Computed values

[PBEsol+DMFT] La2 Ni1 P2 (I4/mmm), (100) plane strained biaxially by +3%: Sommerfeld parameter γ = 4.250 mJ/(mol K²)
[PBEsol+DMFT] Cd3 Ni2 Zr1 (P6/mmm): Sommerfeld parameter γ = 13.398 mJ/(mol K²)
[PBEsol+DMFT] Ir1 Mo6 Pt1 (Pm-3): Sommerfeld parameter γ = 24.400 mJ/(mol K²)
[PBEsol+DMFT] Fe2 Ni1 V1 (P4/mmm), pressurized to 2.5 GPa: Sommerfeld parameter γ = 34.956 mJ/(mol K²)
[PBEsol+DMFT] B2 RuAl (Pm-3m), -4.5% uniaxial strain along [111]: Sommerfeld parameter γ = 4.334 mJ/(mol K²)
[PBEsol+DMFT] Ni3PtCu (R3m), at 2.5 GPa: Sommerfeld parameter γ = 62.80 mJ/(mol K²)
[PBEsol+DMFT] Ba2CuO3 (Immm), +3.6% biaxial strain in the (001) plane: Sommerfeld parameter γ = 1.896 mJ/(mol K²)
[PBEsol+DMFT] VSn3S7Se (P3m1), -3% biaxial strain in the (0001) plane: Sommerfeld parameter γ = 43.39 mJ/(mol K²)
[PBEsol+DMFT] Ag1 Ti2 (I4/mmm), -1% strain applied along the [100] axis: Sommerfeld parameter γ = 5.454 mJ/(mol K²)
[PBEsol+DMFT] Sb2 Sc1 V2 Zr1 (I4mm): Sommerfeld parameter γ = 9.420 mJ/(mol K²)
[PBEsol+DMFT] Mo1 V1 (Cmmm): Sommerfeld parameter γ = 4.624 mJ/(mol K²)
[PBEsol+DMFT] Ge1 Ni1 Si1 (P4/nmm), 1:1 superlattice: Sommerfeld parameter γ = 2.415 mJ/(mol K²)